DFT results

## TiSi (210) (FeB type) with a Mg (0001) overlayer
r2SCAN+rVV10 results
work of interfacial separation per unit area: 1.66 J/m2
metal–substrate work of adhesion W_a (not exceeding 2σ_metal): 1.33 J/m2
equilibrium wetting angle θ_eq: 0 deg
interlayer distance at the interface: 2.07 Å

## MgCeTlCl6 [P-31c, no. 163]
HSE06 results
theoretical min. direct gap: 4.84 eV

## VMg4N4 [P-1, no. 2]
r2SCAN results
elastic constant C11: 245 GPa
elastic constant C12: 71.3 GPa
elastic constant C13: 81.6 GPa
elastic constant C22: 252 GPa
elastic constant C23: 70.0 GPa
elastic constant C33: 272 GPa

## monoclinic HfO2 [P21/c], C on O's site next to Zr on Hf's site
PBE0 results
remark: C_O–Zr_Hf(+6) has rearranged away from the named sites; C_O–Zr_Hf(+6) may not be converged
(6+/4+) transition level above the valence band: 2.43 eV